DFT results

Within MACE-MPA-0 (machine-learned potential), BaYCuS3 in Cmcm is found to have a cell volume V (24 atoms) of 561.5 Å³ and a volume per atom of 23.39 Å³.

Within BEEF-vdW, LaSc₃ in Cmmm is found to have a cell volume V of 216.6 Å³ and a number of formula units Z of 2.

Ru₃Co₆Cu₅ in P3m1 was studied in DFT (PBEsol), where its cell volume V equals 161.1 Å³ and its number of atoms in the cell equals 14.

MnPt₂ in C2/m was studied in SevenNet-0 (machine-learned potential), where its cell volume V (Z = 4) equals 182.4 Å³.

Tl₂Sr₂US₆ in C2/m was studied in r2SCAN+rVV10, where its cell volume V equals 648.3 Å³, its number of atoms in the cell equals 22 and its volume per atom equals 29.47 Å³.

Within r2SCAN+rVV10, Ba₂SrGa₂As₄ in C2/m is found to have a cell volume V (Z = 2) of 501.1 Å³.

BaAg2Te2 in P-3m1 was studied in DFT (r2SCAN), where its cell volume V equals 157.4 Å³, its number of atoms in the cell equals 5 and its volume per atom equals 31.47 Å³.

ordered HfTaSeTe₀.₅S₂.₅ in Cm was studied in r2SCAN+rVV10, where its cell volume V (24 atoms) equals 547.2 Å³.

Within hybrid DFT (HSE06), Mg3MnScN4 in Cm is found to have a cell volume V of 223.9 Å³ and a number of atoms in the cell of 18.

AlGe in Cmc21 was studied in DFT (r2SCAN), where its cell volume V equals 172.7 Å³ and its number of formula units Z equals 4.

Within r2SCAN+rVV10, Ag4F3 in P-3m1 is found to have a cell volume V (Z = 1) of 98.21 Å³.

Within DFT (PBE), Sn2AuIn in Fm-3m is found to have a cell volume V of 398.2 Å³, a number of formula units Z of 4 and a volume per atom of 24.89 Å³.

Within r2SCAN+rVV10, gamma-InSe in R3m is found to have a cell volume V (hexagonal axes) of 353.3 Å³, a number of atoms in the cell of 12 and a volume per atom of 29.44 Å³.

Within DFT (r2SCAN), Ra₃Bi₂O₇ in I4/mmm is found to have a cell volume V of 442.1 Å³ and a number of atoms in the cell of 24.

Within hybrid DFT (HSE06), ScTa₃S₆ in R32 is found to have a cell volume V (hexagonal axes, Z = 3) of 563.1 Å³.

ordered Sc₀.₂₅In₀.₂₅Ga₀.₅N in P3m1 was studied in DFT (LDA), where its cell volume V (8 atoms) equals 102.2 Å³.

CoAg₄Sn in C2/m was studied in PET-OMat-S (machine-learned potential), where its cell volume V (12 atoms) equals 211.2 Å³.

half-Heusler LiCaP in F-43m was studied in DFT (PBEsol), where its cell volume V equals 265.3 Å³, its number of atoms in the cell equals 12 and its volume per atom equals 22.11 Å³.

SrBi₂Sc₂O₇ in R32 was studied in r2SCAN+D3(BJ), where its cell volume V (hexagonal axes) equals 659.1 Å³ and its number of atoms in the cell equals 36.

rock-salt TiC in Fm-3m was studied in r2SCAN+rVV10, where its cell volume V (8 atoms) equals 80.64 Å³.

Within DFT (r2SCAN), Zr₂Ni₂Pb in Cmmm is found to have a cell volume V of 181.3 Å³ and a number of atoms in the cell of 10.

HI₃ in P2₁/m was studied in r2SCAN+D3(BJ), where its cell volume V equals 301.0 Å³, its number of formula units Z equals 2 and its volume per atom equals 37.62 Å³.

Within WC, B2 YIr is found to have a cell volume V (Z = 1) of 38.92 Å³ and a volume per atom of 19.46 Å³.

InB₄P₅ in R3m was studied in rev-vdW-DF2, where its cell volume V (hexagonal axes) equals 428.0 Å³ and its number of atoms in the cell equals 30.

KBaMg3As3 in P3m1 was studied in r2SCAN+rVV10, where its cell volume V (Z = 1) equals 224.6 Å³.

fcc lithium metal was studied in BLYP (remark: doubtful: the k-mesh, or the interpolation on it, may be too coarse), where its cell volume V (4 atoms) equals 77.82 Å³.

NaMg₁₄V in P6̄m2 was studied in DFT (PBEsol), where its cell volume V (Z = 1) equals 356.4 Å³.

Within PBE+D3, rhombohedral LAO is found to have a cell volume V (hexagonal axes, Z = 6) of 327.6 Å³.

Within DFT (PBEsol), ScYN2 in R-3m is found to have a cell volume V (hexagonal axes) of 305.4 Å³ and a number of atoms in the cell of 24.

Within DFT (r2SCAN), W2Cr in Cmcm is found to have a cell volume V of 174.0 Å³ and a number of atoms in the cell of 12.

Within DFT (PBEsol), Co3Al in Fm-3m is found to have a cell volume V (16 atoms) of 175.5 Å³.

Within DFT (r2SCAN), Ti4NbN5 in P63/mmc is found to have a cell volume V of 194.2 Å³ and a number of formula units Z of 2.